Simulation summary

(NH4)2(Br2)Br2 [I4/mmm]
functional: r2SCAN+rVV10
unit cell volume: 465.9 Å³
number of formula units Z: 2

Al2InGaPSb3 [Amm2]
functional: HSE06
conventional cell volume: 452.1 Å³
number of formula units Z: 2